Calculations on monoclinic Au₃Bi₂Sb₂ [C2/m] with r²SCAN+rVV10 yield a magnitude of e²qQ/h at the Sb site of 119 MHz and a Sb NQR frequency ν_NQR (highest line) of 35.5 MHz.
Calculations on orthorhombic Nb₂PtZn [Pmmm] with DFT-r2SCAN yield a magnitude of e²qQ/h at the Zn site of 13.0 MHz and a Zn NQR frequency ν_NQR (highest line) of 3.81 MHz.
Calculations on monoclinic CuZn₂IrO₆ [P2₁/c] with r²SCAN+U yield a magnitude of e²qQ/h at the Zn site of 11.6 MHz and a Zn NQR frequency ν_NQR (highest line) of 3.12 MHz.
Calculations on tetragonal YCu₂Sb₂O₄Se₂ [I4/mmm] with r²SCAN+rVV10 yield a magnitude of e²qQ/h at the O site of 4.79 MHz, an O NQR frequency ν_NQR (highest line) of 1.29 MHz, a Vzz at the Se nucleus of -3.33 ×10²¹ V/m² and a quadrupole asymmetry parameter for selenium of 0.00.
With DFT-r2SCAN, we obtain for triclinic LiNbAs₂O₇ [P1] a magnitude of e²qQ/h at the Nb site of 56.0 MHz and a Nb NQR frequency ν_NQR (highest line) of 9.23 MHz.
Calculations on rhombohedral Pd₄In₃Al [R3] with DFT-r2SCAN yield a magnitude of e²qQ/h at the Al site of 9.19 MHz and an Al NQR frequency ν_NQR (highest line) of 2.76 MHz.
With r²SCAN+rVV10, we obtain for rhombohedral Ba₂NCl [R3̄m] a magnitude of e²qQ/h at the N site of 0.442 MHz, a N NQR frequency ν_NQR (highest line) of 0.332 MHz, a Vzz at the Cl nucleus of 1.15 ×10²¹ V/m², a quadrupole asymmetry parameter for chlorine of 0.00, a magnitude of e²qQ/h at the Cl site of 2.27 MHz and a Cl NQR frequency ν_NQR (highest line) of 1.13 MHz.
Calculations on KNaAsSe3 [Cmcm] with r²SCAN+rVV10 yield a magnitude of e²qQ/h at the Na site of 1.08 MHz, a Na NQR frequency ν_NQR (highest line) of 0.541 MHz, a Vzz at the As nucleus of 13.1 ×10²¹ V/m², a quadrupole asymmetry parameter for arsenic of 0.41, a magnitude of e²qQ/h at the As site of 98.4 MHz and an As NQR frequency ν_NQR (highest line) of 50.6 MHz.
With r²SCAN+U, we obtain for trigonal KMnCrF₆ [P3̄1c] a magnitude of e²qQ/h at the Mn site of 22.6 MHz, a Mn NQR frequency ν_NQR (highest line) of 6.77 MHz, a Vzz at the Cr nucleus of 0.53 ×10²¹ V/m², a quadrupole asymmetry parameter for chromium of 0.00, a magnitude of e²qQ/h at the Cr site of 1.92 MHz and a Cr NQR frequency ν_NQR (highest line) of 0.961 MHz.
With DFT-r2SCAN, we obtain for tetragonal La₂TaRh₃As₄ [P4̄m2] a magnitude of e²qQ/h at the Ta site of 475 MHz and a Ta NQR frequency ν_NQR (highest line) of 102 MHz.
With r²SCAN+U, we obtain for monoclinic Cs₂Mn(AsO₄)(CO₃) [P2₁/m] a magnitude of e²qQ/h at the As site of 77.7 MHz and an As NQR frequency ν_NQR (highest line) of 40.1 MHz.
Calculations on monoclinic K₂SrThSe₄ [P2/m] with r²SCAN+rVV10 yield a magnitude of e²qQ/h at the Th site of 1222 MHz and a Th NQR frequency ν_NQR (highest line) of 323 MHz.
Calculations on tetragonal BaLaScO₄ [I4mm] with DFT-r2SCAN yield a magnitude of e²qQ/h at the La site of 71.2 MHz, a La NQR frequency ν_NQR (highest line) of 15.3 MHz, a Vzz at the Sc nucleus of 4.02 ×10²¹ V/m², a quadrupole asymmetry parameter for scandium of 0.00, a magnitude of e²qQ/h at the Sc site of 21.4 MHz and a Sc NQR frequency ν_NQR (highest line) of 4.58 MHz.
With DFT-r2SCAN, we obtain for monoclinic KCrGeS₃ [P2₁/m] a magnitude of e²qQ/h at the Cr site of 3.40 MHz, a Cr NQR frequency ν_NQR (highest line) of 1.90 MHz, a Vzz at the Ge nucleus of -10.2 ×10²¹ V/m², a quadrupole asymmetry parameter for germanium of 0.10, a magnitude of e²qQ/h at the Ge site of 48.4 MHz and a Ge NQR frequency ν_NQR (highest line) of 8.05 MHz.
With DFT-r2SCAN, we obtain for BiCuPdSe3 [P212121] a magnitude of e²qQ/h at the Cu site of 13.1 MHz and a Cu NQR frequency ν_NQR (highest line) of 6.71 MHz.
With DFT-r2SCAN, we obtain for orthorhombic ZrVB₄ [Pbam] a magnitude of e²qQ/h at the V site of 3.84 MHz and a V NQR frequency ν_NQR (highest line) of 0.802 MHz.